Simulation summary

Fe2MnPt3Ni2 in Cmmm by PET-OMat-S (machine-learned potential) -> unit cell volume 214.5 Å³, number of atoms in the cell 16
GeHfO₄ in Cmmm by SevenNet-0+D3(BJ) (machine-learned potential) -> unit cell volume (Z = 2) 132.5 Å³, volume per atom 11.04 Å³
BNaO₃Sr in C2/m by SevenNet-l3i5 (machine-learned potential) -> volume of the unit cell (Z = 4) 303.6 Å³, volume per atom 12.65 Å³
AlCrCu in P4/nmm by BEEF-vdW -> volume of the unit cell (Z = 2) 76.31 Å³